First-principles data

We ran DFT (PBEsol) on Pb$_{8}$Se$_{7}$Te (C2/m, no. 12) and found that its unit-cell volume is 924.1 Å³ and its number of formula units Z is 2.
We ran PBE+U on Na2NiSe2O6 (R-3m) and found that its cell volume V (hexagonal axes) is 448.8 Å³, its number of formula units Z is 3 and its volume per atom is 13.60 Å³.
When ZnNa$_{2}$S$_{2}$ (P2$_{1}$/c, no. 14) is calculated with SevenNet-l3i5 (machine-learned potential), the unit-cell volume is 436.5 Å³, the number of formula units Z is 4 and the volume per atom is 21.83 Å³.
We ran DFT (PBEsol) on YNiBC (P4/nmm) and found that its volume of the unit cell (8 atoms) is 94.08 Å³ and its volume per atom is 11.76 Å³.
When Al3Sc6InGa2N12 (P-1) is calculated with r2SCAN meta-GGA, the unit-cell volume (Z = 1) is 250.8 Å³.
When Zn$_{3}$Gd (Pnma, no. 62) is calculated with DFT (PBE), the volume of the conventional unit cell is 302.6 Å³ and the number of formula units Z is 4.
When dipotassium dicarbonate (K$_{2}$C$_{2}$O$_{5}$) (C2, no. 5) is calculated with r2SCAN meta-GGA, the volume of the conventional unit cell is 267.5 Å³ and the number of atoms in the cell is 18.
When Ga$_{5}$Pt$_{2}$La (Immm, no. 71) is calculated with r2SCAN meta-GGA, the conventional cell volume (16 atoms) is 298.1 Å³.
When CSi$_{3}$ (R3m, no. 160) is calculated with PW91, the cell volume (hexagonal axes, Z = 3) is 178.7 Å³.
We ran PET-OMAD-S (machine-learned potential) on rock-salt AgCl (Fm-3m) and found that its unit-cell volume is 161.5 Å³, its number of atoms in the cell is 8 and its volume per atom is 20.19 Å³.
When ZrAg$_{3}$Te$_{4}$ (P$\bar{4}$3m, no. 215) is calculated with r2SCAN+rVV10, the unit-cell volume (8 atoms) is 255.1 Å³.
When L12 Ni3Sn (Pm-3m) is calculated with vdW-DF3-opt1, the cell volume is 50.07 Å³, the number of atoms in the cell is 4 and the volume per atom is 12.52 Å³.
We ran DFT (PBEsol) on chalcopyrite ZnSnN2 (I-42d) and found that its volume of the conventional unit cell is 214.5 Å³ and its number of atoms in the cell is 16.
When HfTi$_{2}$CN$_{2}$ (I4/mmm, no. 139) is calculated with DFT (PBEsol), the unit-cell volume (Z = 2) is 124.2 Å³.
We ran PBE0 on Sr$_{5}$B$_{3}$O$_{9}$Cl (C222$_{1}$, no. 20) and found that its volume of the conventional unit cell (Z = 4) is 1059 Å³.
We ran PET-OMAD-S (machine-learned potential) on ordered Ta$_{0.25}$Nb$_{0.75}$Ru (Imm2, no. 44) and found that its volume of the conventional unit cell is 247.2 Å³ and its number of atoms in the cell is 16.
We ran r2SCAN meta-GGA on SnFe$_{6}$Sb (P$\bar{6}$m2, no. 187) and found that its unit cell volume is 113.8 Å³ and its number of formula units Z is 1.
When HfAsN (P4/nmm, no. 129) is calculated with DFT (PBEsol), the volume of the conventional unit cell (6 atoms) is 96.68 Å³.
We ran r2SCAN meta-GGA on V15Fe (Cmmm) and found that its cell volume V is 416.5 Å³, its number of formula units Z is 2 and its volume per atom is 13.02 Å³.
We ran r2SCAN+SOC on SrPd2Zn (R-3m) and found that its unit-cell volume (hexagonal axes) is 260.3 Å³ and its number of atoms in the cell is 12.
When AuIn5Se8 (P-42m) is calculated with r2SCAN+rVV10, the volume of the unit cell is 391.4 Å³ and the number of formula units Z is 1.
When cobalt blue (CoAl$_{2}$O$_{4}$) is calculated with r2SCAN+U, the cell volume (Z = 8) is 533.1 Å³.
When 2H-niobium(IV) telluride is calculated with rVV10, the unit cell volume is 170.3 Å³ and the number of atoms in the cell is 6.
We ran GAM on Heusler InPd$_{2}$Dy and found that its unit cell volume is 335.5 Å³ and its number of formula units Z is 4.
We ran DFT-LDA on NiRh$_{2}$ (P$\bar{3}$m1, no. 164) and found that its unit-cell volume (3 atoms) is 37.04 Å³ and its volume per atom is 12.35 Å³.
When CuCrBa$_{4}$F$_{12}$ (C2/m, no. 12) is calculated with DFT (PBEsol), the unit cell volume (36 atoms) is 558.4 Å³.
When InHgAg$_{6}$ (Amm2, no. 38) is calculated with r2SCAN meta-GGA, the cell volume (16 atoms) is 293.1 Å³.
When MoW$_{2}$Ge$_{2}$Si$_{4}$ (Imm2, no. 44) is calculated with DFT (PBE), the unit cell volume is 256.0 Å³, the number of atoms in the cell is 18 and the volume per atom is 14.22 Å³.
We ran rigid-ion Morse (force field) on SnZrSr$_{2}$O$_{6}$ (P4/mmm, no. 123) and found that its conventional cell volume is 139.5 Å³ and its number of atoms in the cell is 10.
We ran r2SCAN meta-GGA on Ag2CdGeTe4 (I-4) and found that its conventional cell volume (16 atoms) is 516.7 Å³.
When AuCu3-type In$_{3}$Sc (Pm$\bar{3}$m, no. 221) is calculated with DFT (PBEsol), the volume of the conventional unit cell (4 atoms) is 88.33 Å³.
We ran CAM-B3LYP+SOC on BeLiAgGeS4 (I-4) and found that its unit-cell volume (Z = 2) is 307.2 Å³.